First-principles data

When Ca3MgO4 [Pmmm] is calculated with DFT-r2SCAN, the average atomic basin volume of calcium from Bader analysis is 11.2 Å^3, the average atomic basin volume of magnesium from Bader analysis is 5.3 Å^3 and the average atomic basin volume of oxygen from Bader analysis is 15.8 Å^3.